DFT results

- stannite-type Cu₂FeSnSe₄: r2SCAN isochoric heat capacity (50 K) 73.6 J/(mol K), isochoric heat capacity (100 K) 138.4 J/(mol K), isochoric heat capacity (200 K) 180.0 J/(mol K), isochoric heat capacity (298 K) 190.4 J/(mol K), isochoric heat capacity (600 K) 196.8 J/(mol K), isochoric heat capacity (1000 K) 198.4 J/(mol K)
- LiGaBr₃ [P2₁/m]: r2SCAN+rVV10 isochoric heat capacity (50 K) 55.0 J/(mol K), isochoric heat capacity (100 K) 89.5 J/(mol K), isochoric heat capacity (200 K) 113.0 J/(mol K), isochoric heat capacity (298 K) 119.0 J/(mol K), isochoric heat capacity (600 K) 123.0 J/(mol K), isochoric heat capacity (1000 K) 124.0 J/(mol K)
- RbLaSe2 [R-3m]: r2SCAN+rVV10 isochoric heat capacity (50 K) 50.0 J/(mol K), isochoric heat capacity (100 K) 81.2 J/(mol K), isochoric heat capacity (200 K) 94.4 J/(mol K), isochoric heat capacity (298 K) 97.2 J/(mol K), isochoric heat capacity (600 K) 99.2 J/(mol K), isochoric heat capacity (1000 K) 99.6 J/(mol K)
- ZnSe2O5 [Pbcn]: r2SCAN isochoric heat capacity (50 K) 32.8 J/(mol K), isochoric heat capacity (100 K) 77.6 J/(mol K), isochoric heat capacity (200 K) 128.0 J/(mol K), isochoric heat capacity (298 K) 154.4 J/(mol K), isochoric heat capacity (600 K) 184.8 J/(mol K), isochoric heat capacity (1000 K) 193.6 J/(mol K)